Calculated properties

C$_{20}$H$_{12}$N$_{2}$O$_{2}$ (space group P$\bar{1}$) by r²SCAN+rVV10 → shear elastic modulus 6.6 GPa, modulus of elasticity 17.1 GPa, Poisson's ratio σ 0.31, ρ$_{calc}$ 1.57 g/cm3, bulk modulus (K) 12.8 GPa, universal elastic anisotropy index 9.9
Ni7Sn8 (space group P2/m) by r²SCAN → density of states within about 0.4 eV of the Fermi energy 0.391 states/eV per atom